Simulation summary

According to DFT-r2SCAN, ScHf3Mo8 [R3m] has a stiffness coefficient c11 of 293 GPa, a stiffness coefficient c12 of 151 GPa, a stiffness coefficient c13 of 147 GPa, a stiffness coefficient c33 of 297 GPa, a stiffness coefficient c44 of 65.0 GPa and a stiffness coefficient c14 of -6.9 GPa.

At the r2SCAN+rVV10 level, I-42d CuBSe2(101) on R-3m Ba3V2O8(01-12) shows a work of separation W_sep of 0.683 J/m², a minimum atom–atom distance between film and substrate of 1.89 Å and an interfacial dipole of 1.47 eV.

At the r2SCAN+U+rVV10 level, Br12Cu5Mn [C2/m] shows an electron m* (∥ b) of 1.1 m_0 and an electron effective mass along a direction 4° from [001] of 6.5 m_0.

According to r2SCAN+rVV10, C6H2ClLi2N9 [P1] has a distance between the nearest nitrogen and hydrogen atoms of 1.01 Å, a distance between the nearest carbon and nitrogen atoms of 1.31 Å, a distance between the nearest lithium and nitrogen atoms of 1.94 Å and a distance between the nearest lithium and chlorine atoms of 2.38 Å.

According to DFT-r2SCAN, AlMnV2 [Immm] has a bulk modulus K of 99 GPa.

According to DFT-r2SCAN, the CoFe4MnRh2 (112) surface [P4/nmm] has a work function Φ of 4.1 eV.

At the r2SCAN+rVV10 level, ClH6N2Tl [C2/c] shows a Tl-projected ⟨ωph⟩ of 43 cm^-1, a N-projected ⟨ωph⟩ of 491 cm^-1, a H-projected ⟨ωph⟩ of 1668 cm^-1 and a Cl-projected ⟨ωph⟩ of 112 cm^-1.

At the DFT-r2SCAN level, CrPd5Pt2 [Pbam] shows a largest local spin moment inside an integration sphere of 3.12 μB and a total energy of the lowest non-AM ordering minus that of the lowest AM ordering of -52 meV per magnetic atom.